{"compound": "monoclinic SrBiO3", "method": "HSE06+SOC", "undoped conductivity over relaxation time (600 K) [×10¹⁸ per Ω m s]": 0.00032, "undoped conductivity over relaxation time (900 K) [×10¹⁸ per Ω m s]": 0.017}
{"compound": "cubic perovskite RbPbCl3", "method": "HSE06+SOC", "undoped conductivity over relaxation time (900 K) [×10¹⁸ per Ω m s]": 0.00049}
{"compound": "Ni2In-type CaH2", "method": "HSE06+SOC", "undoped conductivity over relaxation time (900 K) [×10¹⁸ per Ω m s]": 0.00083}
{"compound": "LiSi", "space_group": "I41/a", "method": "r²SCAN+SOC", "remark": "The undoped crystal's own electrons and holes change the coefficient by 10 μV/K or more up to 10¹⁹ per cm³ at 300 K, up to 10²⁰ at 600 K and up to 10²⁰ at 900 K, and the second set's often at heavier doping and lower temperature too. Those values, of which some even have their sign reversed, hang on the gap, and on giving electrons and holes the same relaxation time. r2SCAN usually makes a gap too narrow. HSE06 gives these bands a gap of 0.23 eV", "undoped conductivity over relaxation time (300 K) [×10¹⁸ per Ω m s]": 0.71, "undoped conductivity over relaxation time (600 K) [×10¹⁸ per Ω m s]": 3.2, "undoped conductivity over relaxation time (900 K) [×10¹⁸ per Ω m s]": 7.8}
{"compound": "ThGa2", "space_group": "P6/mmm", "method": "r²SCAN+SOC", "remark": "The undoped crystal's own electrons and holes change the coefficient by 10 μV/K or more up to 10²¹ per cm³ at 300 K, up to 10²¹ at 600 K and up to 10²¹ at 900 K, and the second set's often at heavier doping and lower temperature too. Those values, of which some even have their sign reversed, hang on the overlap, and on giving electrons and holes the same relaxation time. r2SCAN can close a real gap", "undoped conductivity over relaxation time (300 K) [×10¹⁸ per Ω m s]": 140, "undoped conductivity over relaxation time (600 K) [×10¹⁸ per Ω m s]": 140, "undoped conductivity over relaxation time (900 K) [×10¹⁸ per Ω m s]": 150}
{"compound": "anti-Ruddlesden-Popper Ba4Sb2O", "method": "HSE06+SOC", "undoped conductivity over relaxation time (600 K) [×10¹⁸ per Ω m s]": 0.00033, "undoped conductivity over relaxation time (900 K) [×10¹⁸ per Ω m s]": 0.012}
{"compound": "half-Heusler LaPdBi", "method": "r²SCAN+SOC", "remark": "The undoped crystal's own electrons and holes change the coefficient by 10 μV/K or more up to 10¹⁸ per cm³ at 300 K, up to 10¹⁹ at 600 K and up to 10²⁰ at 900 K, and the second set's often at heavier doping and lower temperature too. Those values, of which some even have their sign reversed, hang on the gap, and on giving electrons and holes the same relaxation time. HSE06 gives these bands a gap of 0.24 eV", "undoped conductivity over relaxation time (300 K) [×10¹⁸ per Ω m s]": 0.14, "undoped conductivity over relaxation time (600 K) [×10¹⁸ per Ω m s]": 1.7, "undoped conductivity over relaxation time (900 K) [×10¹⁸ per Ω m s]": 4.7}
{"compound": "CdSe", "space_group": "P63mc", "method": "r²SCAN+SOC", "remark": "The undoped crystal's own electrons and holes change the coefficient by 10 μV/K or more up to 10¹⁸ per cm³ at 900 K, and the second set's often at heavier doping and lower temperature too. Those values hang on the gap, and on giving electrons and holes the same relaxation time. r2SCAN usually makes a gap too narrow. HSE06 gives these bands a gap of 1.43 eV", "undoped conductivity over relaxation time (600 K) [×10¹⁸ per Ω m s]": 0.00026, "undoped conductivity over relaxation time (900 K) [×10¹⁸ per Ω m s]": 0.012}